First-principles data

Within r²SCAN, Li2Sc3Pt3 (space group P63/mcm) is found to have an average vacancy-set energy of 1.41 eV.

Within r2SCAN+rVV10, a tetragonal MoO$_2$(101)/monoclinic NbSb$_2$(20$\bar{1}$) junction is found to have a work of separation (WoS) of 1.18 J/m^2 and a shortest distance across the interface of 2.04 angstrom.

BaPdPtO$_6$ (space group P312, no. 149) was studied in r²SCAN, where its elastic stiffness constant C$_{11}$ equals 174 GPa, its elastic stiffness constant C$_{12}$ equals 98.4 GPa, its elastic stiffness constant C$_{13}$ equals 59.5 GPa, its elastic stiffness constant C$_{33}$ equals 107 GPa, its elastic stiffness constant C$_{44}$ equals 33.2 GPa and its elastic stiffness constant C$_{15}$ equals -13.3 GPa.

NaLuAs$_2$O$_7$ (space group C2, no. 5) was studied in r²SCAN, where its mean Bader basin volume V$_{Bader}$ of Na equals 8.9 Å³, its mean Bader basin volume V$_{Bader}$ of Lu equals 12.1 Å³, its mean Bader basin volume V$_{Bader}$ of As equals 7.6 Å³ and its mean Bader basin volume V$_{Bader}$ of O equals 16.8 Å³.